[DFT-PBEsol] PrAuAl (Pnma) (remark: other calculations of this phase find no net moment): total magnetization = 2.31 μB per formula unit
[DFT-r2SCAN] Ni₃Si(BO₃)₂(CO₃)₂ (R-3, no. 148) (remark: the magnetic order is undecided): total magnetization = 2.0 μB per formula unit
[r2SCAN+D3(BJ)-ATM] V₂TiO₅ (Cmcm, no. 63) (remark: other calculations of this phase find no net moment): total magnetization = 4.0 μB per formula unit
[DFT-r2SCAN] YMn₄B₄ (P4₂/nmc, no. 137): total magnetization = 9.6 μB per formula unit